Calculated properties

K₅LiAs₂ (R-3m) by optB86b-vdW -> unit cell volume (hexagonal axes) 765.8 Å³, number of formula units Z 3